Computed values

- Sc2BiSbO8 (space group No. 65), (010) face, 10.4 Å thin film: DFT-HSE06 (remark: doubtful: it includes the strain energy of another functional's geometry) surface formation energy 0.68 J/m²
- ZrGeSi (space group No. 43), (011) face: DFT-r2SCAN surface formation energy 1.57 J/m²
- Ca3MgZrO6 (calcium magnesium zirconium oxide) (space group No. 167), (21-31) face: DFT-r2SCAN surface formation energy 1.04 J/m²
- MnRuIrGe (space group F-43m), (110) surface, 4.2 Å film: DFT-PBEsol surface formation energy 2.06 J/m²
- Bi(TeO3)I (space group P21/c), (210) surface, ending in TeO (out of BiTeO2) over half a plane of O, Te, half a plane of I, O, half a plane of O, half a plane of I, half a plane of O, BiO (out of BiTeO2) and Bi: r2SCAN+rVV10 surface formation energy 0.35 J/m²
- ZrNiAl (space group P-62m), (10-10) surface, 11.8 Å film: DFT-PBEsol surface formation energy 2.32 J/m²
- Ni5Ge (space group Cmmm), (010) surface, 15.5 Å film: HISS (remark: doubtful: it includes the strain energy of another functional's geometry) surface formation energy 1.27 J/m²
- Na6PdF8 (space group Fm-3m), (311) surface: DFT-r2SCAN surface formation energy 0.61 J/m²
- AgCuP2S2 (space group No. 144), (10-10) face: DFT-r2SCAN (remark: may be polar) surface formation energy 0.52 J/m²
- Cu2AlBO4 (space group No. 82), (100) face: DFT-r2SCAN surface formation energy 0.94 J/m²
- LiGa6Si (space group Cmc21), (110) surface: r2SCAN+rVV10 (remark: perhaps lowered by a distortion) surface formation energy 1.09 J/m²
- W-Pt-Au compound WPtAu (space group No. 129), (100) face, 6.9 Å thin film: TM (remark: doubtful: it includes the strain energy of another functional's geometry) surface formation energy 2.70 J/m²